DFT results

Compound	Symmetry	Theory	Result
Ti2PS2	#12	HSE06+D3(BJ)	unit-cell volume 164.1 Å³; number of formula units Z 2
Nb6C5N	#162	AM05	unit-cell volume 132.1 Å³; number of formula units Z 1
MgNiP4O12	#15	r2SCAN+U	unit-cell volume 839.5 Å³; number of formula units Z 4
zinc-blende CdTe	F-43m	Stillinger-Weber (force field)	unit-cell volume 271.8 Å³; number of atoms in the cell 8; volume per atom 33.98 Å³
BaTe	#216	r2SCAN+rVV10	unit-cell volume (Z = 4) 470.2 Å³
GaAl2P2As	P3m1	PET-OMat-S (machine-learned potential)	unit-cell volume (Z = 1) 130.5 Å³
TiGe	#216	PET-MAD-S 1.6 (machine-learned potential)	unit-cell volume 196.1 Å³; number of formula units Z 4
CaZnZr2N4	#63	DFT-r2SCAN	unit-cell volume 408.6 Å³; number of formula units Z 4
Sr6Cd2O	#14	r2SCAN+rVV10	unit-cell volume (Z = 2) 619.7 Å³
rock-salt NbC	Fm-3m	DFT-PBE	unit-cell volume 90.11 Å³; number of formula units Z 4
UHf2O6	#12	DFT-r2SCAN	unit-cell volume (Z = 2) 252.3 Å³; volume per atom 14.01 Å³
MnP-type CrP	#62	DFT-PBEsol	unit-cell volume (Z = 4) 94.31 Å³
Sc2O2Se	P-3m1	SevenNet-0 (machine-learned potential)	unit-cell volume 73.08 Å³; number of formula units Z 1
Cs2Po	P-62m	r2SCAN+rVV10	unit-cell volume (9 atoms) 490.1 Å³
Nb2V3Si4	P21/c	DFT-r2SCAN	unit-cell volume 250.9 Å³; number of atoms in the cell 18
Mo2O3	R-3c	DFT-r2SCAN	unit-cell volume (hexagonal axes, Z = 6) 315.2 Å³